First-principles data

tetragonal V-Mn-Co compound V₃Mn₂Co [P4/mmm]; SevenNet-0 (machine-learned potential); volume of the conventional unit cell: 72.00 Å³; number of atoms in the cell: 6
monoclinic VMoB₂ (vanadium molybdenum boride) [Pm]; r2SCAN; unit-cell volume: 38.71 Å³; number of atoms in the cell: 4
hexagonal Sr-Ag-Zn compound SrAgZn [P6̄2m]; PBEsol; volume of the unit cell: 213.1 Å³; number of atoms in the cell: 9
monoclinic CsRe₆Se₈I₃ [P2₁/c]; r2SCAN+rVV10; volume of the conventional unit cell: 2040 Å³; number of atoms in the cell: 72
antiperovskite Fe₃PdN; revTPSS; volume of the unit cell: 55.76 Å³; number of formula units Z: 1
orthorhombic CuSiSe₂Br [Pmn2₁]; r2SCAN+D4; volume of the conventional unit cell (Z = 2): 238.9 Å³
monoclinic Hf₂N₂O [C2/m]; PBEsol; cell volume (20 atoms): 265.5 Å³
rhombohedral Co₂(OH)₃Br [R3̄m]; r2SCAN; cell volume (hexagonal axes, Z = 6): 611.3 Å³; volume per atom: 11.32 Å³